Computed values

Calculations on Sr3NiAg (space group #2) with PBEsol yield a density of electronic states g(E) within roughly 0.4 eV on either side of the Fermi level of 0.861 states/eV per atom.
Calculations on amorphous Sb23Se39Te38 with r²SCAN+rVV10 (remark: a learned potential made the glass) yield a specific mass of 5.42 g/cm³.
Calculations on ZnIn2SnO6 (space group #146) with HSE06 yield a theoretical smallest direct band-gap energy E_g,dir of 3.00 eV and a theoretical E_g^SOC of 2.97 eV.
With r2SCAN, we obtain for Mg2CuIn (space group #194) a reflectivity (450 nm) of 77 %, a reflectivity (550 nm) of 75 %, a reflectivity (633 nm) of 69 % and a reflectivity (650 nm) of 69 %.
With r2SCAN, we obtain for Nb5InC2 (space group Immm) an incompressibility of 204 GPa.
Calculations on MgMnSb2S4Br2 (space group #12) with r²SCAN + SOC yield a magnetocrystalline anisotropy energy per unit volume of 0.062 MJ/m³ and a MAE of 0.089 meV per magnetic atom.
With r²SCAN+DMFT at 600 K, we obtain for Sr5V6O18 (space group Cmmm) (double counting: following, bands: r2scan, kelvin: 600) a magnetic-ion contribution to the states at the poorer edge of the DMFT gap (0 if there is no gap or a wide band sets it) of 0.00 %.
Calculations on Hg4Be3SnTe8 (space group #81) with HSE06 yield a theoretical electronic band gap of 0.52 eV.